Q: What does PET-OMAD-S (machine-learned potential) give for B2 LiMg (Pm-3m)?
A: The cell volume V is 39.60 Å³ and the number of formula units Z is 1.